First-principles data

HfO2 [Pca21], electrons | PBEsol on HSE06 bands+SOC | carrier drift mobility in the a direction at 300 K 7.2 cm2/V·s | carrier drift mobility in the b direction at 300 K 7.0 cm2/V·s | drift mobility along the c axis at 300 K 12 cm2/V·s
cinnabar (HgS) [P3221], electrons | PBEsol on HSE06 bands+SOC | drift mobility at 300 K 47 cm2/V·s | weighted mobility μw at 300 K 19 cm2/V·s | diffusivity at 300 K 1.2 cm²/s | τm(300 K) 13 fs | relative contribution of the acoustic branches to electrical resistivity (nearest 5%) 15 | conductivity mass (300 K) 0.49 mₑ